DFT results

- tetragonal ThZnAsN [P4/nmm, No. 129]: r2SCANh conventional cell volume 151.4 Å³, number of atoms in the cell 8, volume per atom 18.93 Å³
- rhombohedral indium scandium aluminum oxide (In2ScAlO6) [R-3, No. 148]: PBEsol conventional cell volume (hexagonal axes, 30 atoms) 336.4 Å³